First-principles data

beta-Si₃N₄ (space group P6₃/m) by PBE -> volume of the unit cell 148.7 Å³, number of formula units Z 2, volume per atom 10.62 Å³
atokite (Pd₃Sn) by vdW-DF2 -> volume of the unit cell 73.44 Å³, number of atoms in the cell 4
V₉Mo (space group C2/m) by PBEsol -> volume of the unit cell (Z = 2) 263.3 Å³, volume per atom 13.16 Å³
CuAgO2 (space group I4122) by LDA -> volume of the unit cell (16 atoms) 191.5 Å³, volume per atom 11.97 Å³
Cd₂SSe (space group R-3m) by PBE -> volume of the unit cell (hexagonal axes) 270.7 Å³, number of formula units Z 3
C₁₆H₁₆N₄OS (space group P-1) by r2SCAN+rVV10 -> volume of the unit cell 741.8 Å³, number of atoms in the cell 76, volume per atom 9.760 Å³
MgMn₂GaN (space group P4/mmm) by r2SCAN -> volume of the unit cell 67.40 Å³, number of atoms in the cell 5
ordered ZnS₀.₅Se₀.₅ (space group R-3m) by PBE -> volume of the unit cell (hexagonal axes) 215.7 Å³, number of atoms in the cell 12
ice VIII (H2O) (space group I41/amd) by PBE+D3(BJ) -> volume of the unit cell 151.8 Å³, number of formula units Z 8
V3Si2C2N3 (space group R3m) by PBEsol -> volume of the unit cell (hexagonal axes, 30 atoms) 256.8 Å³
Mg₂CoGa₃ (space group Cmcm) by r2SCAN -> volume of the unit cell (Z = 4) 375.4 Å³, volume per atom 15.64 Å³
Sc₄PtGe₃ (space group Pmm2) by r2SCAN -> volume of the unit cell 153.3 Å³, number of formula units Z 1, volume per atom 19.16 Å³
VPt₂ (space group Cmcm) by r2SCAN -> volume of the unit cell 174.2 Å³, number of formula units Z 4
LaPtGe (space group Fdd2) by PET-OMAD-S (machine-learned potential) -> volume of the unit cell 538.7 Å³, number of atoms in the cell 24
ZnSn₃O₄ (space group P4mm) by rev-vdW-DF2 -> volume of the unit cell (Z = 1) 141.5 Å³
Zn2Ag2AlAs (space group P4mm) by PET-OMAD-S (machine-learned potential) -> volume of the unit cell (Z = 1) 101.2 Å³
Ca₂P (space group R-3m) by r2SCAN+D3(BJ) -> volume of the unit cell (hexagonal axes) 308.3 Å³, number of atoms in the cell 9
Mg₆P₃As (space group R-3m) by PET-OMat-S (machine-learned potential) -> volume of the unit cell (hexagonal axes) 670.7 Å³, number of formula units Z 3
ZrFeP (space group Pnma) by r2SCAN+rVV10 -> volume of the unit cell (12 atoms) 173.2 Å³
ordered Mg₀.₇₅Hg₀.₂₅Se (space group P-43m) by r2SCAN -> volume of the unit cell 215.9 Å³, number of atoms in the cell 8
ScGe₂SbS₅ (space group P3m1) by rVV10 -> volume of the unit cell (Z = 1) 199.8 Å³
BaZn₂(PO₄)₂ (space group P2₁/c) by r2SCAN -> volume of the unit cell 767.5 Å³, number of atoms in the cell 52
NaAuCl2 (space group C2/m) by r2SCAN+rVV10 -> volume of the unit cell 199.9 Å³, number of atoms in the cell 8
SnGe₆Si (space group I-4) by LDA -> volume of the unit cell 370.5 Å³, number of formula units Z 2, volume per atom 23.16 Å³
Al3InN4 (space group C2/m) by SevenNet-l3i5 (machine-learned potential) -> volume of the unit cell 155.6 Å³, number of formula units Z 2
CuAg₃I₄ (space group P-43m) by vdW-DF -> volume of the unit cell (Z = 1) 300.2 Å³
ordered Sn₀.₇₅Ge₀.₂₅O₂ (space group Immm) by PET-OMat-S (machine-learned potential) -> volume of the unit cell (24 atoms) 285.9 Å³
Ag₂CuSn (space group Pm) by PBEsol -> volume of the unit cell (8 atoms) 134.5 Å³
Mn₂CrSbS₆ (space group P-3m1) by r2SCAN+rVV10 -> volume of the unit cell 189.1 Å³, number of atoms in the cell 10
Si₂Te₃ (space group P-31m) by r2SCAN+D4 -> volume of the unit cell 284.7 Å³, number of atoms in the cell 10
hexagonal MoTe₂ by r2SCAN+rVV10 -> volume of the unit cell 154.1 Å³, number of atoms in the cell 6, volume per atom 25.68 Å³
Mg₈Ga₂SnPb (space group I4/mmm) by r2SCAN -> volume of the unit cell (Z = 2) 579.8 Å³